Simulation summary

Lu12Pd7 (#204); r2SCAN; unit cell volume (Z = 2): 884.3 Å³; volume per atom: 23.27 Å³
NbV4W (#216); r2SCAN; unit cell volume (Z = 4): 349.4 Å³; volume per atom: 14.56 Å³